Calculated properties

crystal & space group & theory & Eg (r2SCAN+SOC) [eV] \\
\hline
La5Li3O12Sr3 & Pm & r2SCAN + spin-orbit coupling & 3.34 \\
Ba2Bi4Mg2Th & C2/m & r2SCAN + spin-orbit coupling & 0.08 \\
C11H8Br2 & P-1 & r2SCAN + spin-orbit coupling & 2.54 \\
Cd2SeTe & P3m1 & r2SCAN + spin-orbit coupling & 0.44 \\
Cu3LiS4Zr & P-43m & r2SCAN + spin-orbit coupling & 2.16 \\
PbCl2-type BaBrCl & Pnma & r2SCAN + spin-orbit coupling & 5.19 \\
RbTlGeSeS2 & C2/m & r2SCAN + spin-orbit coupling & 1.80 \\
Cs2ScF5 & P4/mmm & r2SCAN + spin-orbit coupling & 7.22 \\
Ca2H2SnSr & Cmcm & r2SCAN + spin-orbit coupling & 0.29 \\
C18H15NO2 & P-1 & r2SCAN + spin-orbit coupling & 3.17 \\